DFT results

Q: What does PET-MAD-S 1.6 (machine-learned potential) give for trigonal Pb2CdSeTe2 (P3m1, no. 156)?
A: The cell volume is 184.7 Å³ and the number of formula units Z is 1.

Q: What does r2SCAN+rVV10 give for tetragonal HfZr3Cu2 (P4mm, no. 99)?
A: The conventional cell volume (6 atoms) is 113.5 Å³ and the volume per atom is 18.91 Å³.

Q: What does MACE-MPA-0 (machine-learned potential) give for rhombohedral Y4AgHg2Cd (R-3m, no. 166)?
A: The cell volume V (hexagonal axes) is 613.9 Å³ and the number of atoms in the cell is 24.

Q: What does r²SCAN give for tetragonal HfTiRu2 (P4/mmm, no. 123)?
A: The unit-cell volume is 62.76 Å³ and the number of atoms in the cell is 4.

Task: estimate the DFT-LDA result for rhombohedral Ba2AuN (R-3m, no. 166).
Answer: unit cell volume (hexagonal axes, Z = 3) 313.0 Å³

Task: estimate the r²SCAN result for monoclinic Mg2RhIr (Cm, no. 8).
Answer: cell volume V (8 atoms) 122.2 Å³

Task: estimate the GGA-PBEsol result for trigonal HfMoCN (P3m1, no. 156).
Answer: unit cell volume 44.70 Å³, number of formula units Z 1 and volume per atom 11.17 Å³

Task: estimate the GGA-PBEsol result for tetragonal Zr4MnPd3 (P4/mmm, no. 123).
Answer: volume of the unit cell 138.6 Å³ and number of atoms in the cell 8

Q: What does PBEsol+D3 give for orthorhombic Hg5SnSe5Te (Pmm2, no. 25)?
A: The unit cell volume (Z = 1) is 373.0 Å³.

Task: estimate the PET-OMat-S (machine-learned potential) result for rhombohedral Cu3Al2Te6 (R3, no. 146).
Answer: volume of the unit cell (hexagonal axes, Z = 3) 938.6 Å³ and volume per atom 28.44 Å³

Task: estimate the r²SCAN result for orthorhombic K2O2 (Cmce, no. 64).
Answer: cell volume V (Z = 4) 300.3 Å³

Q: What does r²SCAN give for La4Zn4Al3In (Pm)?
A: The unit-cell volume (12 atoms) is 284.1 Å³.

Q: What does HSE give for orthorhombic Rb2CuTaS4 (Fddd, no. 70)?
A: The cell volume V is 1870 Å³ and the number of formula units Z is 8.

Q: What does r²SCAN give for tetragonal Ti2CoPdCu2Al2 (P-4m2, no. 115)?
A: The unit cell volume is 108.8 Å³, the number of atoms in the cell is 8 and the volume per atom is 13.60 Å³.

Q: What does BLYP give for cubic PdPtSi (F-43m, no. 216)?
A: The cell volume (Z = 4) is 199.8 Å³.

Q: What does r2SCAN+rVV10 give for monoclinic Sc2SnTe5 (C2/m, no. 12)?
A: The unit-cell volume (96 atoms) is 2945 Å³.